Simulation summary

At the r2SCAN level, a neutral N monovacancy in wurtzite-derived Mg2SbN3 (N-rich chemical potentials) shows a formation energy of 1.58 eV.
According to HSE06, a neutral Pd-on-Se antisite (next to 3 Pd) in Pd2SnTe3Se3 (No. 8) (27-atom cell, μi = μi(pure element)) (remark: doubtful: it includes the strain energy of another functional's geometry) has a formation energy of -0.71 eV.